Calculated properties

Within r²SCAN, tetragonal LaAgMo₂O₈ (silver lanthanum double molybdate) in I4̄, no. 82 is found to have a unit cell volume (24 atoms) of 334.3 Å³.
hexagonal tungstic oxide in P6/mmm, no. 191 was studied in r²SCAN, where its unit-cell volume (Z = 3) equals 180.8 Å³.
CoFe in Pm-3m was studied in MEAM (force field) (remark: doubtful: the cells may differ in a second way, such as a distortion that only some of them made, so their differences needn't come from the stated change), where its cell volume equals 23.36 Å³, its number of atoms in the cell equals 2 and its volume per atom equals 11.68 Å³.
Within TPSSh, alpha-silver gallate in R3̄m, no. 166 is found to have a volume of the conventional unit cell (hexagonal axes, Z = 3) of 144.8 Å³.
Within MACE-MPA-0 (machine-learned potential), cubic TaNb₃C₄ in Pm3̄m, no. 221 is found to have a unit-cell volume of 90.91 Å³ and a number of formula units Z of 1.
Within PBEsol, Cs3KRb2O6 in Imm2 is found to have a volume of the conventional unit cell (Z = 2) of 558.9 Å³.
Within r²SCAN+D3(BJ), monoclinic TaWTiS₆ in Cm, no. 8 is found to have a cell volume of 337.9 Å³ and a number of formula units Z of 2.
CuFe2V3O12 in P-1 was studied in r²SCAN+U, where its unit cell volume (Z = 2) equals 465.8 Å³.
VIr4Ni3 in I4/mmm was studied in HSE06, where its unit-cell volume (Z = 2) equals 200.4 Å³.
Within r²SCAN+SOC, tetragonal ZrHf₂CuN in P4/mmm, no. 123 is found to have a conventional cell volume (Z = 1) of 83.28 Å³.
Within PET-MAD-S 1.6 (machine-learned potential), InB3P2Sb2 in P-4m2 is found to have a unit cell volume (8 atoms) of 142.9 Å³.
Within LDA, trigonal GaAlAsSb in P3m1, no. 156 is found to have a cell volume V of 100.7 Å³ and a number of atoms in the cell of 4.
Within MACE-MPA-0 (machine-learned potential), cubic Au₄In₇Sn in P4̄3m, no. 215 is found to have a unit-cell volume of 301.3 Å³ and a number of formula units Z of 1.
trigonal PdNiSn₂ in P3̄m1, no. 164 was studied in PBEsol, where its cell volume equals 72.90 Å³ and its number of atoms in the cell equals 4.
Within PBEsol, rock-salt sodium bromide is found to have a unit cell volume (Z = 4) of 208.6 Å³.
Within r²SCAN, hexagonal YAl₃Ge₃ in P6₃/mmc, no. 194 is found to have a unit cell volume (14 atoms) of 305.3 Å³.